First-principles data

At the PET-OMat-S (machine-learned potential) level, Co3CuAu4In4 in P2/m shows a unit-cell volume of 228.9 Å³ and a number of atoms in the cell of 12.

According to r2SCAN, SnTl$_2$Ca in P4/mmm has a unit-cell volume of 111.0 Å³ and a number of atoms in the cell of 4.

At the r2SCAN level, hexagonal CdTe shows a unit-cell volume (4 atoms) of 141.1 Å³.

At the r2SCAN level, Sn$_{11}$GaMn$_{12}$Zr$_2$ in P$\bar{6}$m2 shows a unit-cell volume of 483.9 Å³, a number of atoms in the cell of 26 and a volume per atom of 18.61 Å³.

According to r2SCAN+SOC, Cu$_4$Pt in I4/m has a unit-cell volume (10 atoms) of 123.2 Å³ and a volume per atom of 12.32 Å³.

At the PBEsol level, Ni6Ge2Si in P-62m shows a unit-cell volume (9 atoms) of 101.7 Å³.

According to r2SCAN, TaZr$_5$Sb$_3$ in Immm has a unit-cell volume of 797.8 Å³ and a number of atoms in the cell of 36.

At the r2SCAN level, Au$_2$Li$_3$K$_7$ in Amm2 shows a unit-cell volume of 1205 Å³ and a number of formula units Z of 2.

At the MS-PBEl level, Cd$_3$SbCl$_3$ in Pm shows a unit-cell volume of 252.4 Å³ and a number of formula units Z of 1.

According to LDA, BAlN$_2$ in P$\bar{4}$m2 has a unit-cell volume of 31.53 Å³ and a number of formula units Z of 1.

According to PBEsol, Co2Pd3Mn4 in C2/m has a unit-cell volume (18 atoms) of 233.3 Å³.

At the PBE level, hexagonal close-packed Cd shows a unit-cell volume (2 atoms) of 45.64 Å³.

According to r2SCAN, In$_2$Zn$_3$O$_6$ in P2$_1$/m has a unit-cell volume of 551.3 Å³, a number of formula units Z of 4 and a volume per atom of 12.53 Å³.

According to r2SCAN+rVV10, PdNbS$_3$ in Immm has a unit-cell volume of 411.0 Å³ and a number of atoms in the cell of 20.

According to r2SCAN, GaPt$_2$Sc$_3$ in Immm has a unit-cell volume (Z = 2) of 225.3 Å³.

According to r2SCAN, FeWB in P$\bar{6}$2m has a unit-cell volume of 93.78 Å³ and a number of formula units Z of 3.

At the optB88-vdW level, 1T-TiSSe in P3m1 shows a unit-cell volume of 63.25 Å³, a number of formula units Z of 1 and a volume per atom of 21.08 Å³.

At the r2SCAN+rVV10 level, CdSr$_2$O$_3$ in P$\bar{3}$m1 shows a unit-cell volume of 92.40 Å³ and a number of atoms in the cell of 6.

At the HSE06+D3 level, CdPbBr$_2$I$_2$ in C2/m shows a unit-cell volume of 446.1 Å³ and a number of atoms in the cell of 12.

At the HSE06 level, YScN2 in R-3m shows a unit-cell volume (hexagonal axes, Z = 3) of 154.8 Å³.

According to r2SCAN, Hf$_2$C in P4$_2$/mnm has a unit-cell volume (6 atoms) of 97.98 Å³.

According to PBE, RbPt2Se3 in R-3m has a unit-cell volume (hexagonal axes) of 1175 Å³ and a number of formula units Z of 6.

At the BEEF-vdW level, Hf3NiC in Cmcm shows a unit-cell volume (20 atoms) of 324.2 Å³ and a volume per atom of 16.21 Å³.

At the r2SCAN level, Co$_3$Ti$_2$Si$_2$ in R3m shows a unit-cell volume (hexagonal axes, Z = 3) of 263.3 Å³ and a volume per atom of 12.54 Å³.

At the r2SCAN+rVV10 level, Al$_5$Ag in C2/m shows a unit-cell volume of 192.7 Å³ and a number of formula units Z of 2.

According to r2SCAN+U, RuScFeO$_5$ in Pmc2$_1$ has a unit-cell volume (32 atoms) of 348.5 Å³.

According to r2SCAN+rVV10, Hg$_2$SrO$_2$ in C2/m has a unit-cell volume (10 atoms) of 210.2 Å³ and a volume per atom of 21.02 Å³.

According to PET-MAD-S 1.6 (machine-learned potential), In2AlGaTe4 in Cm has a unit-cell volume (16 atoms) of 521.9 Å³.

At the r2SCAN level, CsRbMgI4 in I4mm shows a unit-cell volume of 635.7 Å³ and a number of atoms in the cell of 14.

According to r2SCAN, AlBeB$_2$ in P6mm has a unit-cell volume of 39.64 Å³, a number of atoms in the cell of 4 and a volume per atom of 9.910 Å³.

According to LDA, Cu$_3$PtY$_4$ in Pmm2 has a unit-cell volume (Z = 1) of 162.4 Å³.

At the r2SCAN+rVV10 level, La2EuGe2S8 in Cc shows a unit-cell volume (52 atoms) of 1279 Å³.